Computed values

With DFT-r2SCAN, we obtain for HfPd4Pt4 in #139 a C11 of 338 GPa, a C12 of 128 GPa, a C13 of 187 GPa, a C33 of 279 GPa, a C44 of 92.9 GPa and a C66 of 39.6 GPa.
Calculations on Co3Al in Cmcm with DFT-r2SCAN yield a C11 of 257 GPa, a C12 of 133 GPa, a C13 of 142 GPa, a C22 of 343 GPa, a C23 of 46.0 GPa and a C33 of 358 GPa.
With DFT-r2SCAN, we obtain for La5Zn2Te in #140 a C11 of 70.8 GPa, a C12 of 22.0 GPa, a C13 of 26.5 GPa, a C33 of 67.4 GPa, a C44 of 18.2 GPa and a C66 of 13.3 GPa.
With DFT-r2SCAN, we obtain for LaY2Co4Ga2 in #12 a C44 of 52.2 GPa, a C55 of 22.6 GPa, a C66 of 31.2 GPa, a C15 of -3.4 GPa, a C25 of 13.2 GPa and a C35 of 19.1 GPa.
Calculations on SeF in #1 with r2SCAN+rVV10 yield a C24 of -0.8 GPa, a C25 of -0.9 GPa, a C26 of 0.7 GPa, a C34 of 2.0 GPa, a C35 of 2.6 GPa and a C36 of 0.1 GPa.
Calculations on BaRh2Al3 in #63 with DFT-r2SCAN yield a C44 of 64.1 GPa, a C55 of 45.8 GPa and a C66 of 37.6 GPa.
With r2SCAN+rVV10, we obtain for C10H11N3O in #9 a C44 of 9.5 GPa, a C55 of 5.4 GPa, a C66 of 9.2 GPa, a C15 of 3.1 GPa, a C25 of 4.9 GPa and a C35 of 6.5 GPa.
Calculations on Li2CoGeS4 in #7 with DFT-r2SCAN yield a C46 of -0.9 GPa.